KCN5O2 [Cc] by HSE06 => average K-site bond length (8 nearest neighbors) 3.018 Å